tetragonal ZnFe₇ (space group P4/mmm)
functional: DFT-r2SCAN
shear elastic modulus: 51 GPa
Young's modulus: 137 GPa

rhombohedral In₃Sr₄ (space group R3̄)
functional: DFT-r2SCAN
shear elastic modulus: 16.4 GPa
Young's modulus: 41.0 GPa
Poisson coefficient: 0.25
calculated density: 4.68 g/cm3
hydrostatic bulk modulus: 27.5 GPa
universal anisotropy index A^U: 0.61

rhombohedral BaNi₃C₄O₁₂ (space group R32)
functional: r²SCAN+U
shear elastic modulus: 39.5 GPa
Young's modulus: 107 GPa
Poisson coefficient: 0.35
calculated density: 4.29 g/cm3
hydrostatic bulk modulus: 109 GPa
universal anisotropy index A^U: 1.1

monoclinic TeSO₄ (space group Cc)
functional: DFT-r2SCAN
shear elastic modulus: 19.2 GPa
Young's modulus: 45.9 GPa
Poisson coefficient: 0.20
calculated density: 4.10 g/cm3
hydrostatic bulk modulus: 24.4 GPa
universal anisotropy index A^U: 3.0

monoclinic AgBa₆N₂ (space group C2/m)
functional: r²SCAN+rVV10
shear elastic modulus: 6.4 GPa
Young's modulus: 16.3 GPa
Poisson coefficient: 0.27
calculated density: 4.25 g/cm3
hydrostatic bulk modulus: 8.9 GPa
universal anisotropy index A^U: 3.4

monoclinic Bi₂PtBa₂ (space group C2/m)
functional: r²SCAN+rVV10
shear elastic modulus: 17.3 GPa
Young's modulus: 45.3 GPa
Poisson coefficient: 0.31
calculated density: 8.75 g/cm3
hydrostatic bulk modulus: 39.0 GPa
universal anisotropy index A^U: 0.48

tetragonal CuZrSiAs (space group P4/nmm)
functional: DFT-r2SCAN
shear elastic modulus: 82.7 GPa
Young's modulus: 205 GPa
Poisson coefficient: 0.24
calculated density: 6.62 g/cm3
hydrostatic bulk modulus: 132 GPa
universal anisotropy index A^U: 0.20

monoclinic ZnNa₂O₂ (space group P2₁/c)
functional: DFT-r2SCAN
shear elastic modulus: 32.7 GPa
Young's modulus: 84.5 GPa
Poisson coefficient: 0.29
calculated density: 3.68 g/cm3
hydrostatic bulk modulus: 67.0 GPa
universal anisotropy index A^U: 0.20

monoclinic NdSO₅H (space group P2₁/c)
functional: DFT-r2SCAN
shear elastic modulus: 37.0 GPa
Young's modulus: 97.4 GPa
Poisson coefficient: 0.32
calculated density: 4.64 g/cm3
hydrostatic bulk modulus: 88.5 GPa
universal anisotropy index A^U: 1.7

monoclinic Ta₂CoLi₃O₈ (space group C2/m)
functional: r²SCAN+rVV10
shear elastic modulus: 59 GPa
Young's modulus: 150 GPa

cubic LiEu₂CN₂I₃ (space group Fd3̄m)
functional: DFT-r2SCAN
shear elastic modulus: 17.0 GPa
Young's modulus: 44.3 GPa
Poisson coefficient: 0.30
calculated density: 5.54 g/cm3
hydrostatic bulk modulus: 37.8 GPa
universal anisotropy index A^U: 0.22

monoclinic Pt₂CuCa₇O₁₂ (space group C2)
functional: r²SCAN+rVV10
shear elastic modulus: 58 GPa
Young's modulus: 151 GPa

triclinic AgGeF₆ (space group P1̄)
functional: DFT-r2SCAN
shear elastic modulus: 17.3 GPa
Young's modulus: 43.4 GPa
Poisson coefficient: 0.26
calculated density: 4.72 g/cm3
hydrostatic bulk modulus: 27.4 GPa
universal anisotropy index A^U: 6.0

tetragonal ordered Cs₀.₅Li₀.₅Cl (space group P4/nmm)
functional: DFT-r2SCAN
shear elastic modulus: 8 GPa
Young's modulus: 22 GPa

trigonal ordered ZnTe₀.₈Se₀.₂ (space group P3m1)
functional: r²SCAN+rVV10
shear elastic modulus: 25.2 GPa
Young's modulus: 65.4 GPa
Poisson coefficient: 0.30
calculated density: 5.64 g/cm3
hydrostatic bulk modulus: 54.3 GPa
universal anisotropy index A^U: 0.27

orthorhombic AlW₅Nb₆ (space group Immm)
functional: DFT-r2SCAN
shear elastic modulus: 86.8 GPa
Young's modulus: 231 GPa
Poisson coefficient: 0.33
calculated density: 12.3 g/cm3
hydrostatic bulk modulus: 225 GPa
universal anisotropy index A^U: 0.04

trigonal La₂NF₂ (space group P3̄m1)
functional: r²SCAN+rVV10
shear elastic modulus: 48.3 GPa
Young's modulus: 127 GPa
Poisson coefficient: 0.31
calculated density: 6.48 g/cm3
hydrostatic bulk modulus: 111 GPa
universal anisotropy index A^U: 0.18

tetragonal GaCa₂ON (space group P4/nmm)
functional: DFT-r2SCAN
shear elastic modulus: 67 GPa
Young's modulus: 163 GPa

hexagonal Al₃NiNb₂ (space group P6₃/mmc)
functional: DFT-r2SCAN
shear elastic modulus: 120 GPa
Young's modulus: 292 GPa
Poisson coefficient: 0.21
calculated density: 6.09 g/cm3
hydrostatic bulk modulus: 169 GPa
universal anisotropy index A^U: 0.02

rhombohedral Fe₁₅Mn₂Sm₂ (space group R3̄m)
functional: DFT-r2SCAN
shear elastic modulus: 48 GPa

monoclinic CrInF₄ (space group C2/c)
functional: r²SCAN+U
shear elastic modulus: 24.1 GPa
Young's modulus: 59.9 GPa
Poisson coefficient: 0.24
calculated density: 4.70 g/cm3
hydrostatic bulk modulus: 38.7 GPa
universal anisotropy index A^U: 2.9

tetragonal In₂PdSrGe (space group I4mm)
functional: DFT-r2SCAN
shear elastic modulus: 29.0 GPa
Young's modulus: 76.0 GPa
Poisson coefficient: 0.31
calculated density: 6.98 g/cm3
hydrostatic bulk modulus: 65.0 GPa
universal anisotropy index A^U: 0.20

rhombohedral ReSb₅O₂₈S₄ (space group R3)
functional: r²SCAN+rVV10
shear elastic modulus: 48 GPa
Young's modulus: 110 GPa

trigonal ordered Zr₀.₇₅Ti₀.₂₅As (space group P3m1)
functional: DFT-r2SCAN
shear elastic modulus: 72.3 GPa
Young's modulus: 182 GPa
Poisson coefficient: 0.26
calculated density: 6.55 g/cm3
hydrostatic bulk modulus: 125 GPa
universal anisotropy index A^U: 0.77

orthorhombic RhZr (space group Pnma)
functional: DFT-r2SCAN
shear elastic modulus: 50.3 GPa
Young's modulus: 137 GPa
Poisson coefficient: 0.36
calculated density: 8.91 g/cm3
hydrostatic bulk modulus: 165 GPa
universal anisotropy index A^U: 0.25

hexagonal AgCuBa₂As₂ (space group P6̄m2)
functional: r²SCAN+rVV10
shear elastic modulus: 35.4 GPa
Young's modulus: 87.8 GPa
Poisson coefficient: 0.24
calculated density: 6.31 g/cm3
hydrostatic bulk modulus: 55.2 GPa
universal anisotropy index A^U: 0.10

rhombohedral TiCr₃Cu₂Se₈ (space group R3̄m)
functional: DFT-r2SCAN
shear elastic modulus: 30.1 GPa
Young's modulus: 80.2 GPa
Poisson coefficient: 0.33
calculated density: 5.64 g/cm3
hydrostatic bulk modulus: 79.9 GPa
universal anisotropy index A^U: 0.03

monoclinic GeP₄ (space group P2₁/c)
functional: DFT-r2SCAN
shear elastic modulus: 21.0 GPa
Young's modulus: 54.2 GPa
Poisson coefficient: 0.29
calculated density: 3.30 g/cm3
hydrostatic bulk modulus: 39.6 GPa
universal anisotropy index A^U: 2.2

hexagonal SnPtDy (space group P6̄2m)
functional: DFT-r2SCAN
shear elastic modulus: 60.1 GPa
Young's modulus: 155 GPa
Poisson coefficient: 0.29
calculated density: 12.3 g/cm3
hydrostatic bulk modulus: 121 GPa
universal anisotropy index A^U: 0.15

orthorhombic RuLa₂Si₃ (space group Fmmm)
functional: DFT-r2SCAN
shear elastic modulus: 42.2 GPa
Young's modulus: 110 GPa
Poisson coefficient: 0.31
calculated density: 5.88 g/cm3
hydrostatic bulk modulus: 92.2 GPa
universal anisotropy index A^U: 1.2

Cr5Ge3 (space group I4/mcm)
functional: DFT-r2SCAN
shear elastic modulus: 53.4 GPa
Young's modulus: 132 GPa
Poisson coefficient: 0.23
calculated density: 6.74 g/cm3
hydrostatic bulk modulus: 82.4 GPa
universal anisotropy index A^U: 0.15

ScHf2Ir2PtSnBiTe (space group Imm2)
functional: DFT-r2SCAN
shear elastic modulus: 64 GPa
Young's modulus: 167 GPa